C6H13NO4 (P2/c, #13) by r2SCAN+rVV10 -> electron occupation of the 2p subshell per nitrogen atom 2.3, occupied N 2p band center relative to the valence band maximum -6.23 eV
Zr4IrZn (I422, #97) by DFT-r2SCAN -> electron occupation of the 4d subshell per zirconium atom 3.1, centre of gravity of the occupied Zr 4d states with respect to the Fermi energy -1.45 eV, electron occupation of the 5d subshell per iridium atom 8.0, centre of gravity of the occupied Ir 5d states with respect to the Fermi energy -3.25 eV, electron occupation of the 3d subshell per zinc atom 9.9, centre of gravity of the occupied Zn 3d states with respect to the Fermi energy -7.36 eV
TiV4Mo (F-43m) by DFT-r2SCAN -> electron occupation of the 3d subshell per titanium atom 2.8, centre of gravity of the occupied Ti 3d states with respect to the Fermi energy -1.00 eV, electron occupation of the 3d subshell per vanadium atom 4.0, centre of gravity of the occupied V 3d states with respect to the Fermi energy -1.19 eV, electron occupation of the 4d subshell per molybdenum atom 5.4, centre of gravity of the occupied Mo 4d states with respect to the Fermi energy -1.50 eV
W2MoTe2S4 (P-6m2, #187) by r2SCAN+rVV10 -> electron occupation of the 5p subshell per tellurium atom 4.0, occupied Te 5p band center relative to the valence band maximum -3.65 eV, electron occupation of the 3p subshell per sulfur atom 4.3, occupied S 3p band center relative to the valence band maximum -4.93 eV
LaPtCuGe2 (I-4m2) by DFT-r2SCAN -> electron occupation of the 3d subshell per copper atom 9.7, centre of gravity of the occupied Cu 3d states with respect to the Fermi energy -3.17 eV, electron occupation of the 4s subshell per germanium atom 1.4, centre of gravity of the occupied Ge 4s states with respect to the Fermi energy -9.08 eV, electron occupation of the 4p subshell per germanium atom 3.0, centre of gravity of the occupied Ge 4p states with respect to the Fermi energy -3.41 eV
KCaCuCl4 (P21/m) by r2SCAN+rVV10 -> electron occupation of the 3p subshell per potassium atom 6.0, occupied K 3p band center relative to the valence band maximum -13.68 eV, electron occupation of the 3d subshell per copper atom 9.8, occupied Cu 3d band center relative to the valence band maximum -0.67 eV, electron occupation of the 3p subshell per chlorine atom 5.7, occupied Cl 3p band center relative to the valence band maximum -3.86 eV
BaAu4In3 (P4/mmm, #123) by DFT-r2SCAN -> electron occupation of the 5p subshell per barium atom 6.0, centre of gravity of the occupied Ba 5p states with respect to the Fermi energy -13.88 eV, electron occupation of the 5d subshell per gold atom 9.7, centre of gravity of the occupied Au 5d states with respect to the Fermi energy -4.54 eV, electron occupation of the 5s subshell per indium atom 1.4, centre of gravity of the occupied In 5s states with respect to the Fermi energy -5.54 eV
MgFeGe2O6 (P21/c) by r2SCAN+U -> electron occupation of the 3d subshell per iron atom 6.2, occupied Fe 3d band center relative to the valence band maximum -3.25 eV, electron occupation of the 4s subshell per germanium atom 0.5, occupied Ge 4s band center relative to the valence band maximum -9.43 eV, electron occupation of the 4p subshell per germanium atom 1.0, occupied Ge 4p band center relative to the valence band maximum -6.31 eV
FrSbBrF3 (P-1, #2) by DFT-r2SCAN -> electron occupation of the 5s subshell per antimony atom 1.7, occupied Sb 5s band center relative to the valence band maximum -6.03 eV, electron occupation of the 5p subshell per antimony atom 1.3, occupied Sb 5p band center relative to the valence band maximum -3.86 eV, electron occupation of the 4p subshell per bromine atom 5.6, occupied Br 4p band center relative to the valence band maximum -0.79 eV
La2Co2Ge2C (C2/m, #12) by DFT-r2SCAN -> electron occupation of the 5d subshell per lanthanum atom 2.1, electron occupation of the 4f subshell per lanthanum atom 0.2, centre of gravity of the occupied La 4f states with respect to the Fermi energy -1.96 eV, electron occupation of the 3d subshell per cobalt atom 7.8, centre of gravity of the occupied Co 3d states with respect to the Fermi energy -2.39 eV, electron occupation of the 4s subshell per germanium atom 1.4
Ba3Al2Si3 (Cmcm, #63) by DFT-r2SCAN -> electron occupation of the 5p subshell per barium atom 5.9, centre of gravity of the occupied Ba 5p states with respect to the Fermi energy -14.00 eV, electron occupation of the 3p subshell per aluminum atom 2.3, centre of gravity of the occupied Al 3p states with respect to the Fermi energy -3.73 eV, electron occupation of the 3p subshell per silicon atom 3.6, centre of gravity of the occupied Si 3p states with respect to the Fermi energy -2.13 eV
Ni5Al (C2/m, #12) by DFT-r2SCAN -> electron occupation of the 3d subshell per nickel atom 8.8, centre of gravity of the occupied Ni 3d states with respect to the Fermi energy -2.12 eV, electron occupation of the 3p subshell per aluminum atom 2.6, centre of gravity of the occupied Al 3p states with respect to the Fermi energy -4.29 eV
La6FeIn2 (I4/mmm, #139) by DFT-r2SCAN -> electron occupation of the 5s subshell per indium atom 1.2, centre of gravity of the occupied In 5s states with respect to the Fermi energy -4.93 eV, electron occupation of the 5p subshell per indium atom 2.3, centre of gravity of the occupied In 5p states with respect to the Fermi energy -0.93 eV
C18H12BeN2O2S2 (Aea2, #41) by r2SCAN+rVV10 -> electron occupation of the 2p subshell per oxygen atom 4.8, occupied O 2p band center relative to the valence band maximum -3.95 eV, electron occupation of the 3p subshell per sulfur atom 3.7, occupied S 3p band center relative to the valence band maximum -4.15 eV
C20H8Br2O2 (P21/c, #14) by r2SCAN+rVV10 -> electron occupation of the 2p subshell per carbon atom 2.7, occupied C 2p band center relative to the valence band maximum -5.27 eV, electron occupation of the 1s subshell per hydrogen atom 0.7, occupied H 1s band center relative to the valence band maximum -6.32 eV, electron occupation of the 2p subshell per oxygen atom 4.6, occupied O 2p band center relative to the valence band maximum -4.02 eV
Ir2VIn (P4/mmm) by DFT-r2SCAN -> electron occupation of the 5p subshell per indium atom 2.3, centre of gravity of the occupied In 5p states with respect to the Fermi energy -4.73 eV
Y2Ni2Ga (Immm, #71) by DFT-r2SCAN -> electron occupation of the 4d subshell per yttrium atom 2.1, centre of gravity of the occupied Y 4d states with respect to the Fermi energy -2.22 eV, electron occupation of the 3d subshell per nickel atom 8.9, centre of gravity of the occupied Ni 3d states with respect to the Fermi energy -1.96 eV, electron occupation of the 4s subshell per gallium atom 1.2, centre of gravity of the occupied Ga 4s states with respect to the Fermi energy -6.90 eV
C13H11Cl2N3O3 (P21, #4) by r2SCAN+rVV10 -> electron occupation of the 2p subshell per carbon atom 2.6, occupied C 2p band center relative to the valence band maximum -5.44 eV, electron occupation of the 1s subshell per hydrogen atom 0.6, occupied H 1s band center relative to the valence band maximum -6.79 eV, electron occupation of the 2p subshell per oxygen atom 4.8, occupied O 2p band center relative to the valence band maximum -4.48 eV
Zr3Ag2Zn (P4/mmm, #123) by DFT-r2SCAN -> electron occupation of the 4d subshell per zirconium atom 3.3, centre of gravity of the occupied Zr 4d states with respect to the Fermi energy -1.73 eV, electron occupation of the 4d subshell per silver atom 9.7, centre of gravity of the occupied Ag 4d states with respect to the Fermi energy -5.37 eV, electron occupation of the 3d subshell per zinc atom 9.9, centre of gravity of the occupied Zn 3d states with respect to the Fermi energy -7.33 eV
copper gallium oxide (I-42d, #122) by DFT-r2SCAN -> electron occupation of the 2p subshell per oxygen atom 5.0, centre of gravity of the occupied O 2p states with respect to the Fermi energy -5.59 eV
Sr3Fe2SnO9 (P-3m1, #164) by r2SCAN+U -> electron occupation of the 3d subshell per iron atom 5.6, centre of gravity of the occupied Fe 3d states with respect to the Fermi energy -5.85 eV, electron occupation of the 5s subshell per tin atom 0.5, centre of gravity of the occupied Sn 5s states with respect to the Fermi energy -7.19 eV, electron occupation of the 5p subshell per tin atom 0.9, centre of gravity of the occupied Sn 5p states with respect to the Fermi energy -4.31 eV
CeCoGe (P4/nmm, #129) by DFT-r2SCAN -> electron occupation of the 4s subshell per germanium atom 1.3, centre of gravity of the occupied Ge 4s states with respect to the Fermi energy -8.81 eV, electron occupation of the 4p subshell per germanium atom 3.0, centre of gravity of the occupied Ge 4p states with respect to the Fermi energy -2.71 eV
Cu6GaSi (P-6m2, #187) by DFT-r2SCAN -> electron occupation of the 3d subshell per copper atom 9.7, centre of gravity of the occupied Cu 3d states with respect to the Fermi energy -3.53 eV, electron occupation of the 4s subshell per gallium atom 1.4, centre of gravity of the occupied Ga 4s states with respect to the Fermi energy -7.34 eV, electron occupation of the 4p subshell per gallium atom 2.9, centre of gravity of the occupied Ga 4p states with respect to the Fermi energy -4.10 eV
Ba2InAsTe5 (Cmc21, #36) by r2SCAN+rVV10 -> electron occupation of the 5p subshell per tellurium atom 4.7, occupied Te 5p band center relative to the valence band maximum -1.70 eV